Formula; Method; Remark; Result
YH2(111) on a TiSi(001) substrate; r2SCAN+rVV10; -; "ideal work of separation (W_sep) 2.31 J m-2; minimum interfacial distance 1.89 Å; ΔΦ (YH2 relative to TiSi) -1.09 eV"
F-43m ZnTe(110) on C2/m Ga4GeO8(001); r2SCAN+rVV10; -; "ideal work of separation (W_sep) 0.875 J m-2; minimum interfacial distance 1.96 Å; potential step due to the interface dipole -0.622 eV"
Fm-3m SrO(100) on R3m GeTe(11-20); r2SCAN+rVV10; -; "ideal work of separation (W_sep) 0.366 J m-2; minimum interfacial distance 3.47 Å; potential step due to the interface dipole -0.644 eV"
RbCaF3(100) on a Rb2CaH4(001) substrate, lattice match 2; r2SCAN+rVV10; -; "ideal work of separation (W_sep) 0.363 J m-2; minimum interfacial distance 2.29 Å; potential step due to the interface dipole -0.674 eV"
CuInS2(110) on a Si(110) substrate; r2SCAN+rVV10; -; "ideal work of adhesion 2.20 J m-2; minimum distance across the interface 2.23 Å; interface dipole barrier -0.23 eV"
CaF2(110) on a rhombohedral LaAlO3(10-14) substrate; r2SCAN+rVV10; -; "ideal work of separation (W_sep) 1.04 J m-2; minimum interfacial distance 2.27 Å; potential step due to the interface dipole -1.62 eV"
Xe(111) on a CdP2(100) substrate; r2SCAN+rVV10; -; "ideal work of separation (W_sep) 0.169 J m-2; minimum interfacial distance 3.89 Å; potential step due to the interface dipole -0.244 eV"
Ca3SnO(100) on a CaSO4(010) substrate; r2SCAN+rVV10; -; "ideal work of separation (W_sep) 0.539 J m-2; minimum interfacial distance 2.19 Å; potential step due to the interface dipole 0.0992 eV"
WO3(−101) (monoclinic tungsten trioxide type) with an Ir(001) overlayer; r2SCAN+rVV10; this method failed a lab check: a work of adhesion's change between two substrates; "separation work 0.820 J m-2; interfacial work of adhesion (bounded above by 2γ of the metal) 0.819 J m-2; Young–Dupré contact angle 140 °"
PrMg2(100) on a hexagonal CdS(10-10) substrate; r2SCAN+rVV10; this method failed a lab check: work of separation; ideal work of separation (W_sep) 1.66 J m-2
SrO2(001) on a Lu2Sn2O7(110) substrate; r2SCAN+rVV10; -; "ideal work of separation (W_sep) 0.96 J m-2; minimum interfacial distance 2.11 Å; potential step due to the interface dipole -0.42 eV"
LaPd3(111) on a Ta2N(0001) substrate; r2SCAN+rVV10; -; "ideal work of separation (W_sep) 3.85 J m-2; minimum interfacial distance 2.77 Å; ΔΦ (LaPd3 relative to Ta2N) -1.21 eV"
P63/mmc Re(10-10) on Fm-3m SrS(100), fit 2; r2SCAN+rVV10; this method failed a lab check: work of separation; ideal work of separation (W_sep) 1.88 J m-2
Bi2Se3(0001) on a Bi2S3(100) substrate; r2SCAN+rVV10; -; "ideal work of separation (W_sep) 0.250 J m-2; minimum interfacial distance 3.23 Å; potential step due to the interface dipole -0.00818 eV"
Pb(100) on a ScGe(010) substrate; r2SCAN+rVV10; -; "ideal work of separation (W_sep) 1.26 J m-2; minimum interfacial distance 2.97 Å; ΔΦ (Pb relative to ScGe) 0.972 eV"
Ag(111) on TaN(10−11) (ε-TaN structure); r2SCAN+rVV10; -; "separation work 2.03 J m-2; interfacial work of adhesion (bounded above by 2γ of the metal) 2.03 J m-2; Young–Dupré contact angle 51 °; interface spacing 1.88 Å"
CaTiO3(100) on a Ca2Nb2O7(110) substrate; r2SCAN+rVV10; -; "ideal work of separation (W_sep) 0.815 J m-2; minimum interfacial distance 2.17 Å; potential step due to the interface dipole 0.405 eV"
TeO2(110) on a Tm2O2S(0001) substrate; r2SCAN+rVV10; -; "ideal work of separation (W_sep) 0.760 J m-2; minimum interfacial distance 2.23 Å; potential step due to the interface dipole -0.319 eV"
Na2O(111) (antifluorite type) with an In(101) overlayer; r2SCAN+rVV10; this method failed its lab check; "separation work 0.57 J m-2; interfacial work of adhesion (bounded above by 2γ of the metal) 0.57 J m-2; Young–Dupré contact angle 84 °"
cubic ZrO2(111) on a Cu2O(111) substrate; r2SCAN+rVV10; -; "ideal work of separation (W_sep) 1.30 J m-2; minimum interfacial distance 1.92 Å; potential step due to the interface dipole 0.06 eV"
TiAlN2(001) [rock salt (100)] on a tetragonal YSi2(001) substrate; r2SCAN+rVV10; -; "ideal work of separation (W_sep) 1.90 J m-2; minimum interfacial distance 1.96 Å; ΔΦ (TiAlN2 relative to YSi2) -2.86 eV"
Mo5Ge3(110) on a Bi(01-12) substrate; r2SCAN+rVV10; -; "ideal work of separation (W_sep) 1.96 J m-2; minimum interfacial distance 2.86 Å; ΔΦ (Mo5Ge3 relative to Bi) 0.640 eV"
Ta3B2(110) on a SrCaGe(100) substrate; r2SCAN+rVV10; this method failed a lab check: work of separation; ideal work of separation (W_sep) 2.02 J m-2
BaSb2O6(11-20) on a Ba2SnO4(001) substrate; r2SCAN+rVV10; -; "ideal work of separation (W_sep) 0.91 J m-2; minimum interfacial distance 1.92 Å; potential step due to the interface dipole 2.79 eV"
Bi4Ge3O12(100) on a CaTe(100) substrate; r2SCAN+rVV10; -; "ideal work of separation (W_sep) 0.958 J m-2; minimum interfacial distance 2.17 Å; potential step due to the interface dipole 1.44 eV"
GaAs(111)A on an InSe(0001) (P63/mmc) substrate, lattice match 2; r2SCAN+rVV10; -; "ideal work of separation (W_sep) 0.370 J m-2; minimum interfacial distance 2.99 Å; potential step due to the interface dipole 0.228 eV"
RuO2(110) on a tetragonal PbTiO3(100) substrate; r2SCAN+rVV10; this method failed a lab check: work of separation; ideal work of separation (W_sep) 1.47 J m-2
LaP(100) on an YNiBi(100) substrate; r2SCAN+rVV10; -; "ideal work of separation (W_sep) 1.48 J m-2; minimum interfacial distance 2.33 Å; potential step due to the interface dipole -0.50 eV"
Ru(10-11) on a ZnO(10-10) substrate; r2SCAN+rVV10; this method failed a lab check: work of separation; ideal work of separation (W_sep) 1.96 J m-2
Ta4AlC3(0001) on a WS2(0001) substrate; r2SCAN+rVV10; this method failed a lab check: work of separation; ideal work of separation (W_sep) 2.13 J m-2
CuPN2(110) on an InP(110) substrate; r2SCAN+rVV10; -; "ideal work of separation (W_sep) 0.923 J m-2; minimum interfacial distance 1.73 Å; potential step due to the interface dipole 0.725 eV"
ε-GaSe(0001) on a hexagonal CdS(11-20) substrate; r2SCAN+rVV10; -; "ideal work of separation (W_sep) 0.231 J m-2; minimum interfacial distance 3.54 Å; potential step due to the interface dipole -0.316 eV"